Calculated properties

DFT-r2SCAN gives Ca3Cu2Ga3 [Cmcm] an Im ε_inter at ħω = 3 eV of 7.0 and an Im ε_inter at ħω = 5 eV of 4.6.

DFT-r2SCAN gives TiPdZnIn [F-43m, no. 216] an Im ε_inter at ħω = 0.5 eV of 7.2, an Im ε_inter at ħω = 0.75 eV of 18, an Im ε_inter at ħω = 1 eV of 26, an Im ε_inter at ħω = 1.25 eV of 33, an Im ε_inter at ħω = 1.5 eV of 19 and an Im ε_inter at ħω = 2 eV of 13.

DFT-r2SCAN gives Au4In [Imma] an Im ε_inter at ħω = 0.5 eV of 66, an Im ε_inter at ħω = 0.75 eV of 55, an Im ε_inter at ħω = 1 eV of 43, an Im ε_inter at ħω = 1.25 eV of 24, an Im ε_inter at ħω = 1.5 eV of 20 and an Im ε_inter at ħω = 2 eV of 15.

DFT-r2SCAN predicts that ZrPd3Au4 [Immm, no. 71] has an Im ε_inter at ħω = 3 eV of 13 and an Im ε_inter at ħω = 5 eV of 6.6.

DFT-r2SCAN gives Ca2IrGa2 [C2/c, no. 15] an Im ε_inter at ħω = 3 eV of 7.8 and an Im ε_inter at ħω = 5 eV of 6.2.

r2SCAN+rVV10 predicts that Ca2Sc2Bi2S [I4/mmm] has an Im ε_inter at ħω = 0.5 eV of 24, an Im ε_inter at ħω = 0.75 eV of 11, an Im ε_inter at ħω = 1 eV of 6.1, an Im ε_inter at ħω = 1.25 eV of 4.7, an Im ε_inter at ħω = 1.5 eV of 4.7 and an Im ε_inter at ħω = 2 eV of 8.8.

DFT-r2SCAN gives Ca3GaAl3 [C2/m, no. 12] an Im ε_inter at ħω = 0.5 eV of 44, an Im ε_inter at ħω = 0.75 eV of 29, an Im ε_inter at ħω = 1 eV of 25, an Im ε_inter at ħω = 1.25 eV of 28, an Im ε_inter at ħω = 1.5 eV of 24 and an Im ε_inter at ħω = 2 eV of 18.

DFT-r2SCAN gives CaPd5As2 [Immm] an Im ε_inter at ħω = 3 eV of 8.8 and an Im ε_inter at ħω = 5 eV of 5.3.

DFT-r2SCAN predicts that MgZr5Ru4 [P4/mmm, no. 123] has an Im ε_inter at ħω = 0.5 eV of 64, an Im ε_inter at ħω = 0.75 eV of 49, an Im ε_inter at ħω = 1 eV of 40, an Im ε_inter at ħω = 1.25 eV of 31, an Im ε_inter at ħω = 1.5 eV of 33 and an Im ε_inter at ħω = 2 eV of 23.

DFT-r2SCAN gives MgZrGa2 [P4/mmm, no. 123] an Im ε_inter at ħω = 0.5 eV of 17, an Im ε_inter at ħω = 0.75 eV of 19, an Im ε_inter at ħω = 1 eV of 18, an Im ε_inter at ħω = 1.25 eV of 16, an Im ε_inter at ħω = 1.5 eV of 16 and an Im ε_inter at ħω = 2 eV of 24.

DFT-r2SCAN predicts that WFeB2 [Amm2, no. 38] has an Im ε_inter at ħω = 0.5 eV of 25, an Im ε_inter at ħω = 0.75 eV of 26, an Im ε_inter at ħω = 1 eV of 38, an Im ε_inter at ħω = 1.25 eV of 38, an Im ε_inter at ħω = 1.5 eV of 31 and an Im ε_inter at ħω = 2 eV of 24.

DFT-r2SCAN predicts that TbPtSn [Pnma, no. 62] has an Im ε_inter at ħω = 0.5 eV of 34, an Im ε_inter at ħω = 0.75 eV of 24, an Im ε_inter at ħω = 1 eV of 23, an Im ε_inter at ħω = 1.25 eV of 22, an Im ε_inter at ħω = 1.5 eV of 17 and an Im ε_inter at ħω = 2 eV of 13.